Simulation summary

r2SCAN+U+rVV10 gives MnRe2O8 (space group C2/m) a vibrational free energy F_vib at T = 50 K of 72 meV atom⁻¹, a vibrational free energy F_vib at T = 100 K of 69 meV atom⁻¹, a vibrational free energy F_vib at T = 200 K of 55 meV atom⁻¹, a vibrational free energy F_vib at T = 298 K of 34 meV atom⁻¹, a vibrational free energy F_vib at T = 600 K of -66 meV atom⁻¹ and a vibrational free energy F_vib at T = 1000 K of -252 meV atom⁻¹.
r2SCAN+U predicts that CrWMoO6 (space group P-31c) has a valence band edge splitting ΔEv between spin channels of 1.82 eV and an absolute difference between majority- and minority-spin CBM energies of 0.02 eV.
HSE06 gives a chemically disordered alloy of InAs1−xSbx (x = 0.378) (space group F-43m, cubic) a theoretical band gap with SOC of 0.09 eV and a theoretical Eg bowing factor of 0.67 eV.
r²SCAN gives tetragonal Bi2AmO4At (space group P4/mmm, tetragonal) a formation enthalpy of -1.85 eV/atom.